Simulation summary

compound; symmetry; theory; electron MFP at 300 K from r²SCAN [nm]
Ra3Al2Si2; No. 71; phonons alone in r2SCAN, at 300 K; 4.6
PdPt4InSi; No. 123; phonons alone in r2SCAN, at 300 K; 16.5
Ti3Tc2Ag7; No. 123; phonons alone in r2SCAN, at 300 K; 13.7
LaMgCu2; No. 194; phonons alone in r2SCAN, at 300 K; 4.0
Pt2Zn; I4/mmm; phonons alone in r2SCAN, at 300 K; 19.5
Sc3TlN; No. 221; phonons alone in r2SCAN, at 300 K; 9.6